{"formula": "cubic Laves phase CaNi2", "case": "(111) surface", "xc": "PET-MAD, on structures that it relaxed and DFT didn't", "remark": "on (111), O next to Ca, H to Ni", "energy of H2O's fragments side by side by a learned potential, which relaxed the structures [eV]": -2.34}